Q: What does r2SCAN+rVV10 give for rhombohedral InPdSr2 in R3m (remark: elastically unstable)?
A: The second-order elastic constant C11 is 43.2 GPa, the second-order elastic constant C12 is 44.8 GPa, the second-order elastic constant C13 is 12.3 GPa, the second-order elastic constant C33 is 20.1 GPa, the second-order elastic constant C44 is 6.3 GPa and the second-order elastic constant C14 is 2.6 GPa.

Task: estimate the DFT (r2SCAN) result for orthorhombic PtRhW2 in Pmm2.
Answer: second-order elastic constant C11 615 GPa, second-order elastic constant C12 171 GPa, second-order elastic constant C13 175 GPa, second-order elastic constant C22 626 GPa, second-order elastic constant C23 202 GPa and second-order elastic constant C33 548 GPa